With DFT (r2SCAN), we obtain for B2Co2Y [I4/mmm, no. 139] a volume of the unit cell (10 atoms) of 117.5 Å³.

Calculations on PdPt5V4 [P4/mmm, no. 123] with hybrid DFT (HSE06) yield a volume of the unit cell (Z = 1) of 140.5 Å³ and a volume per atom of 14.05 Å³.

Calculations on RuCo3GeSi3 [R3] with DFT (PBEsol) yield a unit cell volume (hexagonal axes) of 277.3 Å³ and a number of atoms in the cell of 24.

With OFR2, we obtain for CoSi2 [P6/mmm, no. 191] a unit cell volume of 36.28 Å³ and a number of atoms in the cell of 3.

Calculations on Cu2CdGeSeS3 [P1] with r²SCANh yield a unit-cell volume of 164.9 Å³ and a number of atoms in the cell of 8.

With DFT-LDA, we obtain for NbSi2C3 [P3m1] a unit cell volume (Z = 2) of 136.9 Å³.

With DFT (PBEsol), we obtain for Pd2PtSn4 [C2/m, no. 12] a unit cell volume of 290.7 Å³ and a number of atoms in the cell of 14.

Calculations on α-Mg with PET-OMAD-S (machine-learned potential) yield a cell volume V of 44.83 Å³, a number of atoms in the cell of 2 and a volume per atom of 22.41 Å³.

Calculations on NaO2Cl [C2/c] with DFT (PBEsol) yield a cell volume V (16 atoms) of 240.7 Å³.

With MACE-MPA-0 (machine-learned potential), we obtain for Ru2CoNi [Pmmm] a unit cell volume (Z = 1) of 49.74 Å³.

With optB88-vdW, we obtain for Al5P3Sb2 [R3m, no. 160] a cell volume V (hexagonal axes, 30 atoms) of 731.2 Å³ and a volume per atom of 24.37 Å³.

Calculations on Zn2(OH)4·5H2O [C2] with r²SCAN+rVV10 yield a volume of the conventional unit cell of 399.5 Å³ and a number of atoms in the cell of 50.

Calculations on HgPb2Sn3Te6 [C2/m, no. 12] with DFT (PBEsol) yield a cell volume of 748.5 Å³, a number of atoms in the cell of 24 and a volume per atom of 31.19 Å³.

With r²SCAN+U, we obtain for Ge2Mo2O7 [C2/m, no. 12] a unit-cell volume (22 atoms) of 281.2 Å³.

With PET-OMat-S (machine-learned potential), we obtain for AlFe3Ni2 [P3m1, no. 156] a cell volume V of 66.61 Å³ and a number of atoms in the cell of 6.

Calculations on GaGeMn [P4/nmm, no. 129] with DFT (r2SCAN) yield a cell volume V (6 atoms) of 97.08 Å³.